Formula; Space group; Method; Density of electronic states at εF [per eV per atom]
MnAu4Al2; I4/mmm; r2SCAN; 0.30